First-principles data

Q: What does DFT-HSE06 give for PdPt5Fe2 (space group #139) (remark: not the ground state)?
A: The ΔHf is -0.45 eV/atom.

Q: What does r2SCAN+U give for Ba3Sn2MoO9 (space group #12)?
A: The E(VB) − E(VB−1) in the spin channel of the valence-band maximum is 0.04 eV.

Q: What does DFT-r2SCAN give for SmCuW2O8 (space group #2)?
A: The shortest W–O distance is 1.75 Å, the shortest Cu–O distance is 1.86 Å and the shortest Sm–O distance is 2.36 Å.

Task: estimate the DFT-r2SCAN result for Mn2Co4AlGe (space group #123).
Answer: atomic volume 11.4 Å^3/atom

Task: estimate the HSEsol result for CsGe2Br5 (space group #1).
Answer: ΔHf -0.95 eV/atom

Task: estimate the DFT (LDA) result for BeCd2ZnSe4 (space group #160).
Answer: electron effective mass 0.09 m_e

Task: estimate the r2SCAN+rVV10 result for the (130) face of BiMg2O2(AsO4) (space group #63) (remark: about 0.6 eV more on a face of like energy).
Answer: semilocal electron affinity χ = E_vac − EC 2.97 eV and surface ionization potential (semilocal DFT) 7.03 eV

Task: estimate the DFT-HSE06 result for C17H14N4S (space group #4).
Answer: calculated band gap Eg 2.82 eV

Q: What does DFT-r2SCAN give for LiBaTeF (space group P4/nmm)?
A: The crystallographic density Dx is 4.87 g/cm^3, the signed distance to the hull of all other phases (positive above) is 55 meV atom⁻¹ and the E_coh per atom is 4.28 eV/atom.

Task: estimate the r2SCAN+U result for Cu4FeAl3O8 (space group #166).
Answer: atomic volume 10.3 Å^3/atom

Q: What does DFT-PBEsol give for Li5CuO4 (space group C2/m)?
A: The softest optical mode frequency at q = 0 (negative if unstable) is 244.2 cm⁻¹.

Task: estimate the DFT-r2SCAN result for Pd4Cu5Au (space group #123).
Answer: color coordinate L* 82, a* coordinate in CIELAB color space 1, CIELAB b* (+ yellow, − blue) 5 and metric chroma C*ab 5

Q: What does HSE06+SOC give for n-type conduction in Ca3Al2Si2 (space group #71)?
A: The S at carrier concentration 1e+18 cm⁻³ and T = 600 K is -1 μV K⁻¹, the S at carrier concentration 1e+20 cm⁻³ and T = 600 K is 0 μV K⁻¹ and the S at carrier concentration 1e+21 cm⁻³ and T = 600 K is 2 μV K⁻¹.

Task: estimate the DFT-r2SCAN result for CsGa3(SeO3)2F6 (space group P63mc).
Answer: E_above_hull 0.0 meV atom⁻¹, E_coh per atom 4.16 eV/atom and crystallographic density Dx 4.39 g/cm^3

Q: What does DFT-r2SCAN give for ordered Hf0.5Ti0.5Ir3 (space group #123)?
A: The modulus of elasticity in shear is 174 GPa, the elastic modulus (E) is 440 GPa, the Poisson coefficient is 0.26, the crystallographic density Dx is 19.3 g/cm^3, the bulk modulus under hydrostatic loading is 309 GPa and the elastic anisotropy index Aᵁ is 0.62.

Task: estimate the DFT-r2SCAN result for Ca4PdSn (space group #15).
Answer: calculated band gap Eg 0.00 eV